First-principles data

KYSe2 (space group R-3m) by DFT (PBEsol) → unit cell volume (hexagonal axes) 337.0 Å³, number of atoms in the cell 12, volume per atom 28.09 Å³
fluorite-type cobalt disilicide (space group Fm-3m, #225) by DFT (PBEsol) → unit-cell volume 149.8 Å³, number of formula units Z 4
orthorhombic Cr2InB2 (space group Cmmm, #65) by DFT-LDA → volume of the unit cell (10 atoms) 103.5 Å³
tetragonal Lu2MgPd2 (space group P4/mbm, #127) by r2SCAN meta-GGA → unit cell volume 210.2 Å³, number of atoms in the cell 10
LaAg5Se4 (space group C2/m) by PET-OMAD-S (machine-learned potential) → unit cell volume 463.5 Å³, number of atoms in the cell 20, volume per atom 23.18 Å³
monoclinic Rb3Nb2AsSe11 (space group Cc, #9) by r²SCAN+rVV10 → volume of the unit cell 1974 Å³, number of formula units Z 4
orthorhombic HfSn2GeO8 (space group Cmm2, #35) by r²SCAN+D3(BJ) → volume of the conventional unit cell (Z = 2) 274.2 Å³, volume per atom 11.42 Å³
wurtzite-derived Mg2PN3 by PET-OMat-S (machine-learned potential) → unit cell volume 265.1 Å³, number of atoms in the cell 24
tetragonal Ba2Ca2Sb2Se (space group I4/mmm, #139) by r²SCAN+rVV10 → cell volume (14 atoms) 513.5 Å³
rhombohedral CsNdO2 (space group R-3m, #166) by DFT (PBEsol) → unit cell volume (hexagonal axes, 12 atoms) 229.8 Å³
orthorhombic Y6GeS4 (space group Cmcm, #63) by r²SCAN+rVV10 → volume of the conventional unit cell (44 atoms) 993.5 Å³
monoclinic Zn2Ge2AsP3 (space group C2, #5) by DFT (PBE) → unit cell volume (16 atoms) 339.8 Å³
tetragonal TlLiZnS2 (space group I-4m2, #119) by HSE06 hybrid DFT → conventional cell volume (Z = 2) 210.3 Å³
rhombohedral rubidium dibromoiodate (space group R-3m, #166) by DFT-LDA → volume of the unit cell (hexagonal axes, Z = 3) 586.7 Å³
monoclinic Mg5CrSe6 (space group C2/m, #12) by r2SCAN meta-GGA → volume of the unit cell (24 atoms) 487.9 Å³, volume per atom 20.33 Å³
orthorhombic Ca2ZnP2 (space group Cmc21, #36) by r2SCAN meta-GGA → unit-cell volume 438.8 Å³, number of formula units Z 4
Li2O (space group Fm-3m) by r2SCAN meta-GGA → unit-cell volume (12 atoms) 95.61 Å³, volume per atom 7.967 Å³
hexagonal ReFe3 (space group P63/mmc, #194) by SevenNet-l3i5 (machine-learned potential) → unit cell volume 91.21 Å³, number of formula units Z 2, volume per atom 11.40 Å³
4H-stannic sulfide (space group P63mc, #186) by PBE+D3(BJ) → unit-cell volume (6 atoms) 135.5 Å³, volume per atom 22.58 Å³
orthorhombic CuGeP2 (space group Pmm2, #25) by DFT (PBEsol) → conventional cell volume (4 atoms) 73.73 Å³
hexagonal ordered W0.5Mo0.5S2 (space group P-6m2, #187) by PBE+D3(BJ) → unit-cell volume 104.0 Å³, number of atoms in the cell 6
TaNi3 (space group Fmmm) by PET-OMat-S (machine-learned potential) → volume of the unit cell 197.0 Å³, number of formula units Z 4
BaPbF6 (space group R-3m) by PBE0 → volume of the unit cell (hexagonal axes) 387.6 Å³, number of atoms in the cell 24
rhombohedral calcium nitride fluoride (space group R-3m, #166) by DFT (PBE) → unit cell volume (hexagonal axes) 189.2 Å³, number of atoms in the cell 12
rhombohedral Na3HO (space group R-3m, #166) by rev-vdW-DF2 → volume of the unit cell (hexagonal axes, 30 atoms) 454.5 Å³
tetragonal ScRh2NiB (space group P4/mmm, #123) by r2SCAN meta-GGA → unit cell volume (Z = 1) 65.26 Å³
CuAu-ordered Ga2AsP (space group P-4m2) by DFT (PBEsol) → unit cell volume 85.30 Å³, number of atoms in the cell 4, volume per atom 21.32 Å³
CsRbBeF4 (space group P21/m) by r2SCAN meta-GGA → cell volume V 263.6 Å³, number of atoms in the cell 14
HfVNbN3 (space group I4mm) by DFT (PBEsol) (remark: not the ground state; doubtful) → volume of the conventional unit cell (Z = 2) 123.8 Å³
orthorhombic dipotassium tetrafluoroberyllate (space group Pnma, #62) by r2SCAN meta-GGA → cell volume 401.0 Å³, number of atoms in the cell 28
tetragonal Cd9Li (space group P4/mmm, #123) by DFT (PBEsol) → conventional cell volume (Z = 1) 202.0 Å³, volume per atom 20.20 Å³
3C-germanium carbide by r2SCAN meta-GGA → cell volume V (8 atoms) 95.31 Å³